First-principles data

Compound & Space group & Method & Result & experiment \\
\hline
KBiP2Se6 & P21 & r2SCAN meta-GGA & index of refraction (polarization at polar angle 10° from z, azimuth 180° from x) 2.597; index of refraction (polarization at polar angle 80° from z, azimuth 0° from x) 2.719; n_b 2.849 & - \\
orthorhombic potassium thioantimonate & - & r2SCAN meta-GGA & refractive index n_a (E ∥ a) 1.934; n_b 1.916; refractive index n_c (E ∥ c) 1.927 & - \\
CaAlO(BO₃) & Ccc2 & r2SCAN meta-GGA & refractive index n_a (E ∥ a) 1.595; n_b 1.576; refractive index n_c (E ∥ c) 1.621 & - \\
Ba₃La₄O₉ & R3 & r2SCAN meta-GGA & refractive index n_⊥ for polarisation normal to c 1.995; refractive index n_c (E ∥ c) 1.983 & - \\
Hg2SnSiP4 & I-4 & r2SCAN meta-GGA & refractive index n_⊥ for polarisation normal to c 3.646; refractive index n_c (E ∥ c) 3.609 & - \\
K₂CaZr(C₂O₄)₄·8H₂O & I4̄ & r2SCAN and r2SCAN+rVV10 & refractive index n_⊥ for polarisation normal to c 1.551; refractive index n_c (E ∥ c) 1.549 & - \\
SnNb2O6 & R3m & r2SCAN meta-GGA & refractive index n_⊥ for polarisation normal to c 2.348; refractive index n_c (E ∥ c) 2.331 & - \\
indium sulphide & Imm2 & r2SCAN and r2SCAN+rVV10 & refractive index n_a (E ∥ a) 2.375; n_b 2.392; refractive index n_c (E ∥ c) 2.339 & In2S3 (γ, P-3m1): refractive index 3.06 (300 K, As-doped) \\